Computed values

At the PET-OMAD-S (machine-learned potential) level, BaSrAg2P2 [P-3m1] shows a formation energy of -0.77 eV atom⁻¹. According to r2SCAN+rVV10, triclinic ditin pyrophosphate (Sn<sub>2</sub>P<sub>2</sub>O<sub>7</sub>) [P-1, #2] has a formation energy of -2.09 eV atom⁻¹. At the DFT-r2SCAN level, rhombohedral SrZrP<sub>2</sub> (strontium zirconium phosphide) [R-3m, #166] shows a formation energy of -1.43 eV atom⁻¹. According to DFT-PBEsol, monoclinic CuBSSe [Cc, #9] has a formation energy of -0.27 eV atom⁻¹. According to MS2, orthorhombic palladium diselenide [Pbca, #61] has a formation energy of -0.27 eV atom⁻¹. At the DFT-r2SCAN level, orthorhombic NpGdPO [Pmc2<sub>1</sub>, #26] shows a formation energy of -2.06 eV atom⁻¹. According to DFT-r2SCAN, rhombohedral Na<sub>4</sub>Pd<sub>3</sub>O<sub>8</sub> (sodium palladium oxide) [R-3m, #166] has a formation energy of -1.06 eV atom⁻¹. At the r2SCAN+U level, CeEu2TaO6 [P21/c] shows a formation energy of -3.46 eV atom⁻¹. At the PBE0 level, tetragonal strontium gallium tantalate (Sr<sub>2</sub>GaTaO<sub>6</sub>) [I4/m, #87] shows a formation energy of -2.88 eV atom⁻¹. At the r2SCAN+rVV10 level, La2I2Br [R-3m] shows a formation energy of -1.59 eV atom⁻¹. According to r2SCAN+D3(BJ), monoclinic Ga<sub>3</sub>In<sub>3</sub>SSe<sub>5</sub> [Cm, #8] has a formation energy of -0.67 eV atom⁻¹. According to DFT-r2SCAN, tetragonal intermetallic Hf<sub>4</sub>MnBi<sub>2</sub> [I4/mcm, #140] has a formation energy of -0.31 eV atom⁻¹. According to DFT-r2SCAN, tetragonal intermetallic Ba<sub>2</sub>CaLa [P4mm, #99] has a formation energy of 0.08 eV atom⁻¹. At the DFT-PBEsol level, tetragonal intermetallic Ti<sub>4</sub>FeNi [P4/mmm, #123] shows a formation energy of -0.29 eV atom⁻¹. At the DFT-r2SCAN level, orthorhombic TiMoN (titanium molybdenum nitride) [Imma, #74] shows a formation energy of -0.91 eV atom⁻¹. According to SCAN+rVV10, tetragonal intermetallic TiMoSn [I4/mmm, #139] (remark: doubtful: it includes the strain energy of another functional's geometry) has a formation energy of -0.21 eV atom⁻¹.